Calculated properties

Compound & Symmetry & Case & Theory & Remark & Result \\
\hline
orthorhombic HfN$_{4}$Y$_{3}$ & Cmmm & - & r2SCAN & - & Drude plasma energy 4.9 eV; Fermi-surface rms of the electron group velocity 0.93 ×10⁶ m/s; total DOS at the Fermi level (both spins) 0.15 per eV per atom; electron–phonon coupling constant λ 0.33; electron–phonon transport coupling constant λ$_{tr}$ 0.40; λ$_{tr}$-weighted median phonon energy 45 meV \\
monoclinic Cs$_{2}$F$_{6}$HgOs & C2/m & - & r2SCAN shifted to the HSE06 gap & - & long-wavelength index of refraction 1.62; electronic part of the relative permittivity (ε$_{el}$) 2.61; index of refraction at 589 nm 1.64; long-wavelength birefringence 0.010; Δn at 589 nm 0.013; threshold energy for direct absorption of 1 per micrometer 4.36 eV \\
Zr5AuBi3 & P63/mcm & - & r2SCAN & - & volume per atom 22.6 Å^3/atom \\
rhombohedral Ca$_{3}$GeSe$_{4}$(0001) & R-3m & - & r2SCAN+rVV10 & - & VBM depth below vacuum 5.53 eV \\
Na4AgI5 & R-3m & (11-20) surface, 8.9 Å film & HSE06 & - & surface formation energy 0.16 J m⁻² \\
orthorhombic CeCrS$_{3}$ & Pnma & T = 300 K & r2SCAN & - & third- to second-order force ratio F$_{3}$/F$_{2}$ in percent at classical thermal displacements 16; percent 4-phonon contribution to τ⁻¹ of heat-carrying phonons 5; 100 × κ$_{C}$/(κ$_{P}$ + κ$_{C}$) 4 \\
NiCu2 & I4/mmm & -1.6% uniaxial strain along [110] & r2SCAN & without LO-TO splitting & ω$_{max}$(Γ) 258 cm⁻¹ \\
orthorhombic Al$_{6}$CuIr$_{2}$Ni & Amm2 & 10 GPa & vdW-DF-C09 & - & density of states within about 0.2 eV of the Fermi energy 0.320 states/eV per atom \\